BaCu₂GeSeS₃ (P1)
functional: r²SCAN
me* (8° from [10−1]): 0.37 m₀
electron effective mass at 8° from the b axis: 0.44 m₀
me* (11° from [1−11]): 0.66 m₀

Ca2Ta2O7 (Cmcm)
functional: r²SCAN
electron m* (∥ a): 0.38 m₀
electron effective mass along [001]: 1.4 m₀
electron effective mass along the b axis: 1.6 m₀

Na₂MnP₂O₇ (P-1)
functional: r2SCAN+U
me* (7° from [11−1]): 0.48 m₀
electron effective mass in a direction tilted 15 degrees from the a axis: 0.50 m₀
me* (24° from [111]): 0.52 m₀

AgCrSnSe2S2 (Imm2)
functional: r²SCAN
electron effective mass along [001]: 0.24 m₀
electron m* (∥ a): 0.25 m₀
electron effective mass along the b axis: 0.48 m₀

Rb₂PdCl₂F₄ (I4/mmm)
functional: r²SCAN
electron effective mass in the ab plane: 2.6 m₀
electron effective mass along [001]: 0.32 m₀

C₃₄H₂₀F₄O₂ (P-1)
functional: r2SCAN+rVV10
electron effective mass in a direction tilted 19 degrees from the a axis: 2.1 m₀
me* (13° from [1−10]): 7.6 m₀

CsKCN₂ (Cm)
functional: r²SCAN
conduction-band effective mass at 12° from the normal to the (001) plane: 0.57 m₀
electron effective mass in a direction tilted 12 degrees from the a axis: 0.63 m₀
electron effective mass along the b axis: 0.68 m₀

NaBaAs (P-62m)
functional: r2SCAN+rVV10
electron effective mass in the ab plane: 0.45 m₀
electron effective mass along [001]: 0.24 m₀

MgCrN₂ (P6₃/mmc)
functional: r²SCAN
electron effective mass in the ab plane: 1.3 m₀
electron effective mass along [001]: 34 m₀

Sr₂MnN₃ (P-1)
functional: r²SCAN
effective electron mass at 17° to the b* axis: 1.1 m₀
electron effective mass in a direction tilted 10 degrees from the a axis: 3.4 m₀
conduction-band effective mass at 5° from the normal to the (001) plane: 6.2 m₀

Sr₂TiO(AsO₄)₂ (Cc)
functional: r²SCAN
me* (2° from [101]): 2.0 m₀
me* (7° from [10−1]): 7.0 m₀

Cs₃ErY₂S₆ (C2/m)
functional: r2SCAN+rVV10
electron m* (∥ a): 0.44 m₀
electron effective mass along the b axis: 0.45 m₀
effective mass of electrons along the ab-plane normal: 0.56 m₀

RbH5 (C2/m)
functional: r²SCAN
me* (13° from [10−1]): 0.25 m₀
electron effective mass along the b axis: 0.86 m₀
me* (18° from [101]): 1.5 m₀

Tl₂BaTe₂ (R-3m)
functional: r2SCAN+rVV10
electron effective mass in the ab plane: 0.32 m₀
electron effective mass along [001]: 0.95 m₀

Lu₃Y₁₃O₂₄ (C2)
functional: r²SCAN
effective mass of electrons at an angle of 9° to the normal of the (100) plane: 0.56 m₀
electron effective mass perpendicular to that direction: 0.55 m₀

RbNaAgCl₃ (P2₁/m)
functional: r2SCAN+rVV10
electron effective mass along the b axis: 0.49 m₀
me* (4° from [10−1]): 0.70 m₀
me* (12° from [101]): 0.75 m₀

Na₂AmCl₆ (P4₂/mnm)
functional: r2SCAN+rVV10
electron effective mass in the ab plane: 50 m₀
electron effective mass along [001]: 30 m₀

K₃Li₃MgBr₈ (R-3m)
functional: r2SCAN+rVV10
electron effective mass in the ab plane: 0.40 m₀
electron effective mass along [001]: 0.36 m₀

Lu2MoO6 (I-42m)
functional: r²SCAN
electron effective mass in the ab plane: 2.0 m₀

RbBeScO₃ (P2₁/m)
functional: r²SCAN
me* (4° from [101]): 0.60 m₀
electron effective mass along the b axis: 0.78 m₀
me* (4° from [10−1]): 1.1 m₀

C₁₄H₁₀F₆N₂ (P-1)
functional: r2SCAN+rVV10
electron effective mass along the b axis: 4.7 m₀
effective mass of electrons at an angle of 10° to the normal of the (100) plane: 21 m₀

RbHoSe4 (P4/nbm)
functional: r2SCAN+rVV10
electron effective mass in the ab plane: 0.35 m₀
electron effective mass along [001]: 3.5 m₀

Ra₂UO₄ (Pbam)
functional: r2SCAN+U
electron effective mass along [001]: 0.31 m₀
electron effective mass along the b axis: 0.68 m₀
electron m* (∥ a): 0.79 m₀

K₂Tl₃PuO₆ (C2/m)
functional: r²SCAN
electron effective mass along the b axis: 2.6 m₀
electron effective mass in a direction tilted 5 degrees from the a axis: 4.5 m₀
conduction-band effective mass at 5° from the normal to the (001) plane: 6.1 m₀